| Formula | Symmetry | Method | Theoretical band gap Eg [eV] |
|---|---|---|---|
| Ba2Fe2Si2C | No. 12 | HSE | 0.00 |